{"compound": "tetragonal Sc2Rh4GaAl", "space_group": "#123", "method": "rSCAN", "near-Fermi-level density of states (DOS, window half-width ≈ 0.2 eV) [states/eV per atom]": 0.122}
{"compound": "hexagonal VO", "space_group": "#189", "method": "LAK", "near-Fermi-level density of states (DOS, window half-width ≈ 0.2 eV) [states/eV per atom]": 0.645, "near-EF spin polarization [%]": 80.39, "largest on-site spin moment [μB]": 1.232}
{"compound": "ZnIn2", "space_group": "Cmmm", "method": "HISS", "remark": "doubtful: the k-mesh, or the interpolation on it, may be too coarse", "near-Fermi-level density of states (DOS, window half-width ≈ 0.2 eV) [states/eV per atom]": 0.399}
{"compound": "trigonal MnHgSeTe", "space_group": "#156", "method": "r²SCAN", "remark": "not the ground state", "near-Fermi-level density of states (DOS, window half-width ≈ 0.2 eV) [states/eV per atom]": 0.028, "near-EF spin polarization [%]": 60.47, "largest on-site spin moment [μB]": 4.546}
{"compound": "HfTiGe", "space_group": "I4/mmm", "method": "MS-PBEl", "near-Fermi-level density of states (DOS, window half-width ≈ 0.2 eV) [states/eV per atom]": 0.857}
{"compound": "orthorhombic In3S4", "space_group": "#65", "system": "-3% strain applied along the [010] axis", "method": "LDA+SOC", "near-Fermi-level density of states (DOS, window half-width ≈ 0.2 eV) [states/eV per atom]": 0.139}
{"compound": "cubic RuNiAl2", "space_group": "#225", "method": "PBEsol", "near-Fermi-level density of states (DOS, window half-width ≈ 0.2 eV) [states/eV per atom]": 0.403, "⟨vF⟩ [10⁵ m/s]": 4.492, "VRH shear modulus G [GPa]": 92.58, "VRH-averaged elastic modulus E [GPa]": 239.9, "elastic constant C11 [GPa]": 275.8, "elastic constant C12 [GPa]": 155.9}
{"compound": "cubic WCo", "space_group": "#221", "method": "LDA", "remark": "not the ground state", "near-Fermi-level density of states (DOS, window half-width ≈ 0.2 eV) [states/eV per atom]": 1.764, "⟨vF⟩ [10⁵ m/s]": 3.511, "largest on-site spin moment [μB]": 0.000}
{"compound": "orthorhombic PbGe3", "space_group": "#63", "method": "HSE06", "near-Fermi-level density of states (DOS, window half-width ≈ 0.2 eV) [states/eV per atom]": 0.044}
{"compound": "VPt3", "space_group": "Pm-3m", "system": "+3% uniaxial strain along [001], other dimensions held", "method": "r²SCAN+rVV10", "near-Fermi-level density of states (DOS, window half-width ≈ 0.2 eV) [states/eV per atom]": 0.956, "⟨vF⟩ [10⁵ m/s]": 2.854, "near-EF spin polarization [%]": 60.69, "largest on-site spin moment [μB]": 1.707, "strain energy [meV atom⁻¹]": 14.66, "tension-positive uniaxial stress [GPa]": 10.35, "experimental value": "unstrained VPt3 (phase not stated): ordered moment = 1 μB (for V, 1.7 K, atomically ordered)"}
{"compound": "TiNi4S4", "space_group": "I-42m", "method": "LDA", "near-Fermi-level density of states (DOS, window half-width ≈ 0.2 eV) [states/eV per atom]": 0.748}
{"compound": "triclinic SrAgI5Br", "space_group": "#1", "method": "LDA", "remark": "doubtful: the average over energy may be far from the value at the Fermi level itself, and can even change the other way", "near-Fermi-level density of states (DOS, window half-width ≈ 0.2 eV) [states/eV per atom]": 0.549}
{"compound": "tetragonal InSnSb", "space_group": "#107", "system": "lattice parameters set to InSnBi values", "method": "PBEsol", "near-Fermi-level density of states (DOS, window half-width ≈ 0.2 eV) [states/eV per atom]": 0.545, "elastic constant C11 [GPa]": 8.95, "elastic constant C12 [GPa]": 45.37, "elastic constant C13 [GPa]": 33.11, "elastic constant C33 [GPa]": 24.03, "elastic constant C44 [GPa]": 19.54}
{"compound": "TiPd5Cu2", "space_group": "I4/mmm", "method": "HSE12", "near-Fermi-level density of states (DOS, window half-width ≈ 0.2 eV) [states/eV per atom]": 0.252}
{"compound": "tetragonal Al5N3Sb2", "space_group": "#139", "method": "PBEsol", "remark": "doubtful", "near-Fermi-level density of states (DOS, window half-width ≈ 0.2 eV) [states/eV per atom]": 0.383}
{"compound": "orthorhombic Zr2CoNi3Ge3", "space_group": "#38", "method": "optB88-vdW", "near-Fermi-level density of states (DOS, window half-width ≈ 0.2 eV) [states/eV per atom]": 0.678}
{"compound": "HfRh2Zn", "space_group": "Fm-3m", "system": "on the lattice of HfAu2Zn", "method": "PBEsol", "near-Fermi-level density of states (DOS, window half-width ≈ 0.2 eV) [states/eV per atom]": 0.333, "⟨vF⟩ [10⁵ m/s]": 3.805, "intraband plasma frequency ωp (isotropic average) [eV]": 2.906, "ρ × λ (directional average) [10⁻¹⁶ Ω m²]": 28.33}
{"compound": "orthorhombic SrMg2Pt (0 0 1)", "space_group": "#63", "system": "4.1 Å thin film", "method": "r²SCAN+SOC", "near-Fermi-level density of states (DOS, window half-width ≈ 0.2 eV) [states/eV per atom]": 0.454}
{"compound": "tetragonal Y5Pd4In (1 0 1)", "space_group": "#123", "system": "3.4 Å thin film", "method": "PBEsol", "near-Fermi-level density of states (DOS, window half-width ≈ 0.2 eV) [states/eV per atom]": 0.990}
{"compound": "triclinic Ta3W2Mo2 (0 1 0)", "space_group": "#2", "system": "17.9 Å thin film", "method": "PBEsol", "near-Fermi-level density of states (DOS, window half-width ≈ 0.2 eV) [states/eV per atom]": 0.673}
{"compound": "Pd8Te", "space_group": "I4/mmm", "system": "+2.25% uniaxial strain along [110]", "method": "r²SCAN", "near-Fermi-level density of states (DOS, window half-width ≈ 0.2 eV) [states/eV per atom]": 0.981, "strain energy [meV atom⁻¹]": 0.421, "tension-positive uniaxial stress [GPa]": 0.605}
{"compound": "Rh4NiCu5", "space_group": "P3m1", "system": "+0.5% biaxial strain in the (0001) plane", "method": "HISS", "near-Fermi-level density of states (DOS, window half-width ≈ 0.2 eV) [states/eV per atom]": 0.286, "near-EF spin polarization [%]": -13.31, "largest on-site spin moment [μB]": 1.431}
{"compound": "orthorhombic TaVGa2", "space_group": "#38", "system": "biaxially strained by +1.6% in the (001) plane, cell otherwise fixed", "method": "rev-vdW-DF2", "near-Fermi-level density of states (DOS, window half-width ≈ 0.2 eV) [states/eV per atom]": 0.374, "⟨vF⟩ [10⁵ m/s]": 3.215}
{"compound": "tetragonal SrNi4P2 (0 0 1)", "space_group": "#136", "system": "3.5 Å thin film", "method": "HSE06", "remark": "doubtful", "near-Fermi-level density of states (DOS, window half-width ≈ 0.2 eV) [states/eV per atom]": 0.539}
{"compound": "Cu", "space_group": "Fm-3m", "system": "+3% uniaxial strain along [001], other dimensions held", "method": "WC", "near-Fermi-level density of states (DOS, window half-width ≈ 0.2 eV) [states/eV per atom]": 0.298, "⟨vF⟩ [10⁵ m/s]": 11.07}
{"compound": "monoclinic CuCdAlO3", "space_group": "#8", "method": "PBEsol", "near-Fermi-level density of states (DOS, window half-width ≈ 0.2 eV) [states/eV per atom]": 0.273}
{"compound": "tetragonal Sc3RhNi2", "space_group": "#123", "method": "BEEF-vdW", "near-Fermi-level density of states (DOS, window half-width ≈ 0.2 eV) [states/eV per atom]": 0.549}
{"compound": "rhombohedral Ge9C", "space_group": "#160", "system": "+1.6% strain applied along the [0001] axis", "method": "r²SCAN+rVV10", "near-Fermi-level density of states (DOS, window half-width ≈ 0.2 eV) [states/eV per atom]": 0.064, "strain energy [meV atom⁻¹]": 2.891, "tension-positive uniaxial stress [GPa]": 2.790}
{"compound": "tetragonal V3Rh2Pt (1 1 0)", "space_group": "#123", "system": "7.6 Å thin film", "method": "OFR2", "near-Fermi-level density of states (DOS, window half-width ≈ 0.2 eV) [states/eV per atom]": 1.262}
{"compound": "rhombohedral RuZrNbN2", "space_group": "#160", "system": "-1% strain applied along the [0001] axis", "method": "PBEsol", "near-Fermi-level density of states (DOS, window half-width ≈ 0.2 eV) [states/eV per atom]": 0.572, "strain energy [meV atom⁻¹]": 1.403, "tension-positive uniaxial stress [GPa]": -3.506}
{"compound": "tetragonal Ti3WRu2", "space_group": "#123", "method": "HSE06", "near-Fermi-level density of states (DOS, window half-width ≈ 0.2 eV) [states/eV per atom]": 0.465}
{"compound": "Pt2CuGa2", "space_group": "P-3m1", "method": "WC", "near-Fermi-level density of states (DOS, window half-width ≈ 0.2 eV) [states/eV per atom]": 0.375}